r²SCAN gives amorphous Ta76Nb24 oxide (remark: a learned potential made the glass) a DC dielectric constant of 21.219.
r²SCAN predicts that La2O3–TiO2–Y2O3 glass (39.3 mol% La2O3, 51.9 mol% TiO2, 8.9 mol% Y2O3) (remark: a learned potential made the glass) has a DC dielectric constant of 24.328.
r²SCAN predicts that In2O3-SnO2 glass (26.1 mol% SnO2, balance In2O3) (remark: a learned potential made the glass) has a DC dielectric constant of 16.615.
r²SCAN predicts that Se79Si15As6 glass (remark: a learned potential made the glass) has a DC dielectric constant of 7.138.
r²SCAN predicts that amorphous Sb36As28Se36 (remark: a learned potential made the glass) has a DC dielectric constant of 27.8.